{"compound": "Sc4Hf3Ga", "space_group": "P-6m2", "method": "a learned potential, Reuss's bound at 300 K, on a structure that the potential relaxed and DFT didn't", "Reuss-averaged bulk modulus BR at 300 K (ML potential) [GPa]": 77}
{"compound": "ScCu4P2", "space_group": "P42/mnm", "method": "a learned potential, Reuss's bound at 300 K, on a structure that the potential relaxed and DFT didn't", "Reuss-averaged bulk modulus BR at 300 K (ML potential) [GPa]": 128.4}